{"compound": "HfNb4SnC4", "space_group": "R3m, No. 160", "method": "DFT (PBEsol)", "mass per unit volume [g/cm³]": 9.07, "N(EF) [per eV per atom]": 0.49}
{"compound": "OsGa2Ge", "space_group": "P4_2/mnm, No. 136", "method": "r2SCAN meta-GGA", "mass per unit volume [g/cm³]": 9.34, "atomization energy per atom [eV/atom]": 4.45, "N(EF) [per eV per atom]": 0.399}
{"compound": "BaCdOS", "space_group": "P6_3mc, No. 186", "method": "r2SCAN meta-GGA", "calculated band gap Eg [eV]": 2.40}
{"compound": "Heusler LiAg2Sn", "space_group": "Fm-3m", "method": "r2SCAN meta-GGA", "average DOS within approximately ±0.2 eV of the Fermi level [states/eV per atom]": 0.231, "average Fermi velocity [10⁵ m/s]": 12.15}